Computed values

LaPrMo4Si4C2 [I4/mmm] / r2SCAN / unit cell volume (24 atoms): 391.1 Å³ / volume per atom: 16.30 Å³
nickel titanium oxide NiTi$_{2}$O$_{5}$ [Cmcm, No. 63] / PBEsol / cell volume V (32 atoms): 353.7 Å³
SrIrZn3 [C2/m] / r2SCAN / unit-cell volume (20 atoms): 392.8 Å³
tin lead silicide Sn$_{2}$Pb$_{5}$Si [P3m1, No. 156] / r2SCAN / conventional cell volume (Z = 1): 296.7 Å³ / volume per atom: 37.09 Å³
magnesium zinc selenide MgZnSe$_{2}$ [R3m, No. 160] / LAK / cell volume V (hexagonal axes): 301.6 Å³ / number of formula units Z: 3
silver aluminum gallium oxide Ag$_{2}$AlGaO$_{4}$ [C2/m, No. 12] / MACE-MPA-0 (machine-learned potential) / volume of the unit cell: 192.3 Å³ / number of formula units Z: 2
LaTeI [Pmmn, No. 59] / r²SCAN+D4 / unit cell volume: 263.5 Å³ / number of formula units Z: 2
ruthenium thallium hydride RuTl$_{3}$H$_{6}$ [R-3m, No. 166] / r2SCAN / cell volume (hexagonal axes): 429.3 Å³ / number of atoms in the cell: 30 / volume per atom: 14.31 Å³
cesium bromide CsBr [R3m, No. 160] / SCAN+rVV10 / unit-cell volume (hexagonal axes, 12 atoms): 562.5 Å³ / volume per atom: 46.88 Å³
HfGeO$_{4}$ [Pmn2$_{1}$, No. 31] / MACE-MPA-0+D3(BJ) (machine-learned potential) / unit-cell volume (Z = 2): 132.2 Å³ / volume per atom: 11.02 Å³
PtPdGeSi [Pmc21] / PBE / cell volume (Z = 2): 128.2 Å³ / volume per atom: 16.03 Å³
NiCu$_{2}$GeP$_{4}$ [P2$_{1}$, No. 4] / r²SCAN+rVV10 / unit cell volume (80 atoms): 1248 Å³
ZrSiTe4 [Cmc21] / vdW-DF3-opt2 / volume of the conventional unit cell: 686.6 Å³ / number of atoms in the cell: 24 / volume per atom: 28.61 Å³
Cs$_{2}$MgPbSe$_{2}$S$_{2}$ [C2, No. 5] / SevenNet-l3i5 (machine-learned potential) / volume of the conventional unit cell (16 atoms): 555.2 Å³ / volume per atom: 34.70 Å³
tantalum niobium oxide TaNb$_{3}$O$_{10}$ [Cm, No. 8] / SevenNet-l3i5 (machine-learned potential) / unit-cell volume: 402.2 Å³ / number of formula units Z: 2
Ge$_{2}$ScSbTe$_{5}$ [Cm, No. 8] / PBEsol / volume of the unit cell (18 atoms): 522.9 Å³ / volume per atom: 29.05 Å³
L11 NiCu / EAM (force field) / unit-cell volume (hexagonal axes): 67.95 Å³ / number of formula units Z: 3
lead iron oxide PbFeO$_{3}$ [R3, No. 146] / r2SCAN / unit-cell volume (hexagonal axes): 367.5 Å³ / number of formula units Z: 6
CuAu-ordered CuInS2 [P-4m2] / vdW-DF2 / volume of the conventional unit cell (Z = 1): 95.19 Å³ / volume per atom: 23.80 Å³
Rh3Co2Al5 [C2/m] / PET-OMat-S (machine-learned potential) / unit cell volume: 256.4 Å³ / number of formula units Z: 2 / volume per atom: 12.82 Å³
CsRbAu intermetallic [C2/m, No. 12] / r2SCAN / unit-cell volume: 676.9 Å³ / number of atoms in the cell: 12
lithium lutetium rhodium antimonide LiLuRhSb [Imm2, No. 44] / SevenNet-0 (machine-learned potential) / volume of the unit cell: 142.7 Å³ / number of formula units Z: 2
lithium yttrium palladium germanide LiYPdGe [F-43m, No. 216] / LDA / cell volume: 259.2 Å³ / number of atoms in the cell: 16
ScRhCu4 [F-43m] / r2SCAN / volume of the unit cell (Z = 4): 316.6 Å³